Computed values

Compound  Space group  System  Theory  Remark  Result  measured
Ba$_3$GaO  Pnma, No. 62  -  r²SCAN+rVV10  -  formation enthalpy -1.35 eV atom⁻¹  -
AlB$_2$  P6/mmm, No. 191  -  r2SCAN  -  density 3.18 g/cm³; cohesive energy E$_c$ 5.37 eV atom⁻¹; density of states at the Fermi energy 0.116 per eV per atom  density = 3.19 g/cm³ (298 K)
ZrTiCo  P2$_1$/m, No. 11  -  r2SCAN  -  cell volume per atom 17.1 Å³ per atom  -
ilmenite-type TiSnO$_3$  -  native Sn interstitial (Sn$_\text{i}$)  r²SCAN+rVV10 with HSE06 band edges  further charges may be stable  E$_{ZPL}$ (hole capture, initial charge +1) 1.28 eV; E$_{rel}$ (h⁺ capture at q = +1) 0.70 eV; average vibrational quantum for hole capture by a center of charge +1 65 meV; lower limit of the Huang-Rhys parameter for hole capture at q = +1 10.9; classical activation barrier to radiationless hole capture at a centre of charge +1 0.12 eV; peak emission energy E$_{em}$ for hole capture at charge +1 (if radiative) 0.57 eV  -
CoZrSbO6  P42nm  -  r²SCAN+U  -  Sb 5p orbital occupancy per atom 1.0; occupied Sb 5p band center relative to the valence band maximum -4.82 eV; O 2p orbital occupancy per atom 5.0; occupied O 2p band center relative to the valence band maximum -2.58 eV  -
ReAsTeO$_7$  Pc, No. 7  -  HSE06  -  computed bandgap energy 4.18 eV  -
LiRh$_3$Ge$_6$  P$\bar{3}$m1, No. 164  -  r2SCAN  -  formation enthalpy -0.33 eV atom⁻¹  -
Sn6SiO8  P63mc  (10-10) surface  DD-RSH-CAM, as a correction to r²SCAN  the crystal distorts in a learned potential  E$_{vac}$ − E$_{CBM}$ (DD-RSH-CAM) 2.93 eV; ionisation energy of the most stable surface (DD-RSH-CAM) 5.96 eV  -